PBEsol+DMFT gives FeSi5 in I4/mcm a largest lasting moment of a d shell in the paramagnet of 0.117 μB, a largest instantaneous moment of a d shell of 1.606 μB and a mass enhancement of the quasiparticles of 1.097.
PBEsol+DMFT gives orthorhombic TiHfC in Fmmm a largest lasting moment of a d shell in the paramagnet of 0.089 μB, a largest instantaneous moment of a d shell of 1.576 μB and a mass enhancement of the quasiparticles of 1.089.
PBEsol+DMFT predicts that tetragonal Ir$_3$Ru$_{13}$ in P4/mmm has a largest lasting moment of a d shell in the paramagnet of 0.576 μB, a largest instantaneous moment of a d shell of 1.669 μB and a mass enhancement of the quasiparticles of 1.742.
PBEsol+DMFT gives the point defect $\mathrm{Mn_{Sn}}$ in tetragonal SnSr$_2$O$_4$ in P4$_2$/ncm (1 of 4 replaced) a largest lasting moment of a d shell in the paramagnet of 2.984 μB and a largest instantaneous moment of a d shell of 3.182 μB.
PBEsol+DMFT gives tetragonal Pt$_3$NiSr$_2$SiGe$_3$ in P$\bar{4}$m2 a largest lasting moment of a d shell in the paramagnet of 0.129 μB, a largest instantaneous moment of a d shell of 1.002 μB and a mass enhancement of the quasiparticles of 1.112.
PBEsol+DMFT predicts that triclinic W$_5$Ti$_3$O$_{16}$ in P1 has a largest lasting moment of a d shell in the paramagnet of 0.172 μB and a largest instantaneous moment of a d shell of 1.238 μB.
PBEsol+DMFT predicts that orthorhombic ZnMn$_3$Ca$_4$ in Pmm2 (1.5 GPa) has a largest lasting moment of a d shell in the paramagnet of 3.764 μB and a largest instantaneous moment of a d shell of 3.821 μB.
PBEsol+DMFT gives tetragonal Zn$_4$W$_2$TiSc$_5$ in I4mm a largest lasting moment of a d shell in the paramagnet of 0.175 μB, a largest instantaneous moment of a d shell of 1.635 μB and a mass enhancement of the quasiparticles of 1.020.